Calculations on a (10-12)-oriented surface of WRe2C2 (P63/mmc) with r2SCAN yield a γ_surf of 3.84 J/m2. Calculations on zinc-blende InSb (r2SCAN+rVV10 optimized structure) with RPA yield a bulk modulus K of 48 GPa. In experiments on it, the bulk modulus is 47.4 GPa (zincblende). Calculations on C8H8N18O8 (P-1) with r²SCAN+rVV10 yield an E_above_hull of 479 meV per atom, an atomization energy per atom of 4.59 eV atom⁻¹ and a density of 1.95 g/cm^3. Calculations on MgInGaSe4 (I-4) (absolute temperature 300 K) with r²SCAN+rVV10 yield a cutoff frequency for 50% of the phonon heat transport in 100 nm grains of 41 cm^-1 and a cutoff frequency for 90% of the phonon heat transport in 100 nm grains of 87 cm^-1. With r2SCAN, we obtain for Au12In3Al (P4/mmm) a mean Bader charge on gold atoms of -0.37 e, a mean Bader charge on indium atoms of 0.90 e and a mean Bader charge on aluminum atoms of 1.69 e. Calculations on ThOs2Si2 (I4/mmm) with r2SCAN yield a Th 6d orbital occupancy per atom of 2.7, an EF-referenced center of mass of the occupied Th 6d partial DOS of -3.13 eV, a Th 5f orbital occupancy per atom of 0.6, an EF-referenced center of mass of the occupied Th 5f partial DOS of -2.10 eV, an Os 5d orbital occupancy per atom of 7.2 and an EF-referenced center of mass of the occupied Os 5d partial DOS of -2.79 eV. With r2SCAN, we obtain for Y3Sc2Zn3 (Immm) a reflectance at 450 nm of 46 %, a reflectance at 550 nm of 50 %, a reflectance at 633 nm of 49 % and a reflectance at 650 nm of 50 %. Calculations on Ca2PdAl3 (R-3m) with r2SCAN yield a heat of formation of -0.57 eV atom⁻¹. Calculations on CaNi4O8 (R-3m) with r²SCAN+U yield a dNN(Ni–O) of 1.87 Å and a dNN(Ca–O) of 2.36 Å. Calculations on O vacancy in wolframite-type ScTaO4 (P2/c) (site 4g at 0.28 0.39 0.06) with HSE06 (remark: further charges may be stable) yield a charge-state transition level (+2/+1) referenced to the VBM of 3.80 eV, a charge-state transition level (+2/+1) under the CBM of 2.02 eV, a charge-state transition level (+1/0) referenced to the VBM of 4.04 eV, a charge-state transition level (+1/0) under the CBM of 1.78 eV, a charge-state transition level (0/-1) referenced to the VBM of 5.23 eV and a charge-state transition level (0/-1) under the CBM of 0.59 eV. With r2SCAN, we obtain for ScAuAl4Ge2 (R-3m) an unscreened free-electron (Drude) plasma energy of 4.00 eV, an unscreened plasma energy (minimum over polarisation directions) of 2.21 eV, a lowest plasmon frequency of 16.02 eV, a total solar absorptance of an opaque surface of 49 %, a luminous transmittance T_lum for a 10 nm thin film of 18 % and a hyperbolic window width of 0.10 eV. With r²SCAN+rVV10 with HSE06 band edges, we obtain for a bilayer with Mo0.5W0.5Te2 on top of MoTeSe a band offset CBM(Mo0.5W0.5Te2) − CBM(MoTeSe) of 0.468 eV.